DFT results

Compound & Space group & Theory & Result \\
\hline
Cu2CdSiTe2S2 & C2 & r2SCAN+rVV10 & formation energy -0.39 eV per atom \\
Y4NiMnCr2O12 & P-1, No. 2 & r²SCAN & volume 10.9 Å³ per atom \\